1. Hf3SnO8 (space group No. 215): DFT-LDA unit-cell volume 127.5 Å³, number of formula units Z 1, volume per atom 10.62 Å³
2. Ba3Zn2Ge4 (space group No. 12): DFT (PBEsol) unit-cell volume 477.6 Å³, number of formula units Z 2
3. Ti3O (space group No. 149): r2SCAN meta-GGA unit-cell volume (Z = 6) 324.2 Å³
4. BaCaCdBr6 (space group No. 163): r²SCAN+rVV10 unit-cell volume 627.1 Å³, number of atoms in the cell 18